First-principles data

DFT (r2SCAN) predicts that Ga₄CO₄ in Cmc2₁, #36 (T = 600 K) has an ω at 50% κph accumulation of 59 cm-1 and an ω at 90% κph accumulation of 140 cm-1.
DFT (r2SCAN) gives wurtzite-derived Zn₃WN₄ (T = 300 K) an ω at 50% κph accumulation of 63 cm-1 and an ω at 90% κph accumulation of 149 cm-1.
DFT (r2SCAN) predicts that MgZr₂O₅ in Cmcm, #63 (T = 600 K) has an ω at 50% κph accumulation of 60 cm-1 and an ω at 90% κph accumulation of 243 cm-1.
DFT (r2SCAN) predicts that dolomite-type SrSn(BO3)2 in R-3 (at 300 K) has an ω at 50% κph accumulation of 67 cm-1 and an ω at 90% κph accumulation of 163 cm-1.